Cu2 La1 O7 Ra2 Tl1 (Pmm2) by r2SCAN+U => energy above hull 0.0 meV/atom, density 8.42 g/cm³, formation energy with spin-orbit coupling -2.033 eV/atom
Bi2 F1 In1 S4 (C2/m) by r2SCAN+rVV10 => volume 21.4 Å³ per atom
SnS2 on ZrNCl by r2SCAN+rVV10 with HSE06 band edges => electron barrier from the lower sheet into the upper -0.419 eV
Al2 As5 In4 N1 (P3m1), biaxially strained by -2% in the (0001) plane by N12 => volume 23.1 Å³ per atom
zincblende zinc sulfide, Ge incorporated on the S sublattice (Ge_{S}) by HSE06 => transition level above valence band (+1/0) 1.35 eV, transition level below conduction band (+1/0) 2.02 eV, transition level above valence band (0/-1) 1.99 eV, transition level below conduction band (0/-1) 1.38 eV, transition level above valence band (-1/-2) 2.74 eV, transition level below conduction band (-1/-2) 0.63 eV
C3 Ge3 Ta2 Zr4 (C2/c) by r2SCAN => band centre from the Fermi level (filled shells, Ge 4p) -3.27 eV, electrons per atom (filled shells, C 2p) 3.3, band centre from the Fermi level (filled shells, C 2p) -4.08 eV
P5 Ta2 (Pnma) by r2SCAN => resistivity times mean free path along worst axis 30.0 ×10⁻¹⁶ Ω m²
Ag2 Hg1 S2 Sn1 Te2 (C2), mobile holes (h⁺) by HSE06 + SOC => highest power factor over relaxation time (with a coefficient of at least 100 microvolt per K, 300 K) 6.4 ×10¹⁰ W/(m K² s)
C9H16B9NO (P-1) by r2SCAN+rVV10 => energy above hull 229 meV/atom, cohesive energy 4.90 eV/atom, density 1.32 g/cm³
γ-barium metaphosphate, calculated at 300 K by r2SCAN => isochoric heat capacity 1.93 MJ/(m³ K)
α-aluminum arsenate, under biaxial strain of +1.5% in the (0001) plane, other dimensions fixed by PBEsol => lowest optical phonon at the zone centre (negative if imaginary) 44.77 cm⁻¹
ordered TiS0.5SeTe0.5 (P3m1) by rVV10 => lowest optical phonon at the zone centre (negative if imaginary) 27.11 cm⁻¹